Calculated properties

PET-OMat-S (machine-learned potential) run on intermetallic Ir4Rh3 (Fmmm) finished: unit cell volume (28 atoms) = 400.6 Å³
r2SCAN+rVV10 run on Ga2Se3 (gallium(III) selenide) (P3m1) finished: conventional cell volume = 116.9 Å³, number of formula units Z = 1
MACE-MPA-0 (machine-learned potential) run on SnSi2Ge3 (P3m1) finished: unit cell volume = 145.1 Å³, number of atoms in the cell = 6
r²SCAN run on Ni3SnSiP (Cmc2_1) finished: volume of the unit cell = 328.3 Å³, number of atoms in the cell = 24
MS-PBEl run on intermetallic VRh3 (Pm-3m) finished: unit-cell volume (4 atoms) = 53.69 Å³
WC run on titanium bismuth iron oxide (TiBiFe2O6) (R3) (remark: not the ground state) finished: conventional cell volume (hexagonal axes, Z = 3) = 347.8 Å³
r²SCAN run on Ti3Fe2In (P4/mmm) finished: unit cell volume = 89.32 Å³, number of atoms in the cell = 6
MACE-MPA-0 (machine-learned potential) run on SrTe2 (C2/c) (remark: doubtful) finished: cell volume V = 441.5 Å³, number of formula units Z = 4, volume per atom = 36.79 Å³
GGA-PBEsol run on potassium zinc antimonide (KZnSb) (P-6m2) finished: unit-cell volume = 92.55 Å³, number of atoms in the cell = 3
GFN1-xTB (tight binding) run on In2GaAl3P6 (Cm) finished: unit cell volume = 552.9 Å³, number of formula units Z = 2
GGA-PBE run on PtSnSb2 (Immm) finished: conventional cell volume = 863.7 Å³, number of atoms in the cell = 32
GGA-PBE run on Ru2AlGe (P4/mmm) finished: cell volume V = 54.45 Å³, number of atoms in the cell = 4